Computed values

[PBE+D3(BJ)] LiSiH3O3 in Pna21, #33: conventional cell volume (Z = 4) = 323.5 Å³
[r²SCAN+rVV10] La2PdAg2Bi4 in P21/m, #11: conventional cell volume (Z = 2) = 478.3 Å³
[r²SCAN+D3(BJ)] Ba5V4O15 in P-3m1, #164: conventional cell volume = 311.4 Å³, number of atoms in the cell = 24
[r2SCAN meta-GGA] IrCuCdH6 in C2, #5: conventional cell volume = 182.0 Å³, number of formula units Z = 2
[r2SCAN meta-GGA] ThPt5Si in P4/mmm, #123: conventional cell volume (Z = 1) = 121.7 Å³
[MS2] LuN in Fm-3m: conventional cell volume = 106.0 Å³, number of formula units Z = 4
[r²SCAN+rVV10] beryllium diphosphide in I41/amd, #141: conventional cell volume (Z = 4) = 186.8 Å³
[r2SCAN meta-GGA] Ca7MoO7 in P4/nmm, #129: conventional cell volume = 419.4 Å³, number of formula units Z = 2
[optB88-vdW] VSeSH in Pm, #6: conventional cell volume = 117.2 Å³, number of formula units Z = 2, volume per atom = 14.65 Å³
[vdW-DF3-opt2] PtTe in R-3m, #166: conventional cell volume (hexagonal axes, 12 atoms) = 277.3 Å³
[CHGNet 0.3.0+D3(BJ) (machine-learned potential)] ZrTiCl8 in P2, #3: conventional cell volume (10 atoms) = 248.8 Å³, volume per atom = 24.88 Å³
[DFT (PBEsol)] FeCoPd2 in P3m1, #156: conventional cell volume = 51.96 Å³, number of formula units Z = 1